Calculated properties

* N3PSi2 [No. 4]: DFT-PBEsol conventional cell volume (Z = 2) 128.0 Å³
* Th2Au [I4/mcm]: DFT (r2SCAN) unit cell volume 335.6 Å³, number of formula units Z 4